DFT results

Compound  Space group  Method  Total magnetic moment per atom [Bohr magnetons per atom]
Rb3CeP2Se8  P21/c  r2SCAN+rVV10  0.0
Ru4TaHf3  P4/mmm  DFT-r2SCAN  0.0